Calculated properties

[r²SCAN+rVV10 with HSE06 band edges] I4/mcm barium ditelluride (100)/F-43m indium arsenide (111)A stack: valence offset (film less substrate) = 0.662 eV, conduction offset (film less substrate) = 1.45 eV
[r²SCAN+rVV10] F-43m gallium antimonide (110) covered by Fm-3m copper(110) (remark: this method failed a lab check: work of separation): work of separation = 2.11 J/m²
[DD-r²SCANH] C7H5Br2NO2 [P-1]: computed band gap = 5.01 eV
[DFT (r2SCAN)] lanthanum palladium arsenide (LaPd2As2) [I4/mmm]: field gradient Vzz (La) = -1.72 ×10²¹ V/m², field gradient's asymmetry (La) = 0.00, quadrupole coupling size (La) = 8.57 MHz, highest NQR line (La) = 1.84 MHz, field gradient Vzz (As) = 16.2 ×10²¹ V/m², field gradient's asymmetry (As) = 0.00
[DFT (r2SCAN)] YS2 [C2/m], at 600 K: lattice thermal conductivity within one 100 nm grain (a) = 3.4 W/(m K), lattice thermal conductivity within one 100 nm grain (b) = 2.7 W/(m K), lattice thermal conductivity within one 100 nm grain (c) = 2.9 W/(m K)
[DFT (r2SCAN)] TlCuZrSe3 [Cmcm]: bulk modulus = 40 GPa
[SOGGA11] intermetallic Fe3PtPdNi3 [P4mm]: density of states within about 0.4 eV of the Fermi level = 1.108 states/eV per atom, spin polarisation near the Fermi level = -42.62 %, largest spin moment on one atom = 2.876 μB
[MACE-MPA-0 (machine-learned potential)] C4SiTiV2 [P3m1], +1.5% [0001] uniaxial strain: lowest optical phonon at the zone centre (negative if imaginary) = 92.49 cm⁻¹
[DFT (r2SCAN)] intermetallic Ti3Nb3Sn2 [R32]: net moment = 0.21 μB/atom
[DFT (r2SCAN)] intermetallic MgFe3Rh4 [Pmmm]: electrons per atom (filled shells, Fe 3d) = 6.4, band centre from the Fermi level (filled shells, Fe 3d) = -4.07 eV, electrons per atom (filled shells, Rh 4d) = 8.5, band centre from the Fermi level (filled shells, Rh 4d) = -2.97 eV
[DFT (r2SCAN)] columbite-type MgV2O6 [Pbcn], (100) surface, ending in O over V: tensile surface stress averaged over directions = -2.7 N/m
[HSE12s] FeNiZn2 [P4/mmm], (110) surface, 5.5 Å film: computed band gap = 0.00 eV
[DFT (r2SCAN)] intermetallic Ag2AuZn4 [Cmmm]: elastic constant (C44) = 26.8 GPa, elastic constant (C55) = 39.0 GPa, elastic constant (C66) = 60.3 GPa
[DFT (r2SCAN)] copper manganese titanium sulfide (Cu2MnTi3S8) [R-3m]: volume = 17.9 Å³/atom
[r²SCAN+rVV10] melt-quenched amorphous Ge28Se62S10 (remark: a learned potential made the glass): harmonic heat capacity (100 K) = 0.221 J/(g K), harmonic heat capacity (150 K) = 0.270 J/(g K), harmonic heat capacity (200 K) = 0.297 J/(g K), harmonic heat capacity (250 K) = 0.312 J/(g K), harmonic heat capacity (300 K) = 0.321 J/(g K), harmonic heat capacity (400 K) = 0.330 J/(g K)
[hybrid DFT (HSE06)] BaLiCu2 [R3m]: elastic Debye temperature = 178.0 K
[DFT (r2SCAN)] intermetallic Sc2RuGa2 [C2/m]: interband ε2 (3 eV) = 15, interband ε2 (5 eV) = 8.5
[r²SCAN+rVV10] cesium potassium silver phosphide (CsKAgP) [P21/m]: electrons per atom (filled shells, Cs 5p) = 5.9, band centre from the valence band top (filled shells, Cs 5p) = -9.60 eV, electrons per atom (filled shells, K 3p) = 6.0, band centre from the valence band top (filled shells, K 3p) = -14.71 eV, electrons per atom (filled shells, Ag 4d) = 9.8, band centre from the valence band top (filled shells, Ag 4d) = -4.09 eV
[DFT (r2SCAN)] ZrAs [Fm-3m]: interband ε2 (3 eV) = 11, interband ε2 (5 eV) = 12
[DFT (r2SCAN)] K2HgCl4·H2O(010) surface [Pbam], KCl2-terminated, with K beneath: tensile surface stress averaged over directions = 0.1 N/m
[r²SCAN+U] CuMnO6Te [Pc]: electrons per atom (filled shells, Cu 3d) = 9.1, band centre from the valence band top (filled shells, Cu 3d) = -3.90 eV, electrons per atom (filled shells, Mn 3d) = 4.8, band centre from the valence band top (filled shells, Mn 3d) = -4.75 eV, electrons per atom (filled shells, Te 5s) = 0.7, band centre from the valence band top (filled shells, Te 5s) = -10.74 eV
[DFT (r2SCAN)] intermetallic Mg2GaAl2 [Cmmm]: colour CIELAB (L*) = 93, colour CIELAB (a*) = 0.00, colour CIELAB (b*) = -1, colour CIELAB (C*) = 1
[r²SCAN+rVV10 with HSE06 band edges] R3c LiTaO3(11-20) on P21/m ZrSe3(001): valence offset (film less substrate) = -2.12 eV, conduction offset (film less substrate) = 2.18 eV
[DFT (r2SCAN)] intermetallic La4IrPt2 [C2/m]: resistivity times mean free path along worst axis = 28.0 ×10⁻¹⁶ Ω m²
[r²SCAN+rVV10] Li3AsO4·8H2O [P1]: electron mass (at 11° from the normal to the ac plane) = 0.56 m_e, electron mass (at 13° from c) = 0.57 m_e, electron mass (at 15° from a) = 0.60 m_e
[DFT (PBEsol)] intermetallic CuSnBi [F-43m]: shear modulus (Hill average) = 13.31 GPa, Young's modulus (Hill average) = 37.56 GPa, elastic constant C11 = 122.1 GPa, elastic constant C12 = 44.12 GPa, elastic constant C44 = 5.18 GPa, Poisson's ratio (Hill average) = 0.411
[DFT (r2SCAN)] intermetallic Mg3RhGa [Pmmn]: colour CIELAB (L*) = 80, colour CIELAB (a*) = -1, colour CIELAB (b*) = 0.00, colour CIELAB (C*) = 1
[DFT (r2SCAN)] hafnium indium phosphide (Hf5In3P) [P63/mcm]: field gradient Vzz (In) = 8.66 ×10²¹ V/m², field gradient's asymmetry (In) = 0.64, quadrupole coupling size (In) = 162 MHz, highest NQR line (In) = 26.0 MHz, field gradient Vzz (P) = 0.99 ×10²¹ V/m², field gradient's asymmetry (P) = 0.00
[hybrid DFT (HSE06)] intermetallic BaRhIrSn2 [I-4m2]: computed band gap = 0.00 eV
[DFT (r2SCAN)] intermetallic Ba2Sr2Zn [I4/mmm]: energy of formation = -0.08 eV/atom
[DFT (r2SCAN)] Li4Y3SbSe8 [R-3m]: mean Bader basin volume (Li) = 4.1 Å³, mean Bader basin volume (Y) = 15.0 Å³, mean Bader basin volume (Sb) = 21.2 Å³, mean Bader basin volume (Se) = 36.2 Å³
[r²SCAN+U] iron scandium gallium oxide (Fe3Sc2GaO9) [P-3c1], (11-20)-oriented surface: surface ionization energy = 5.81 eV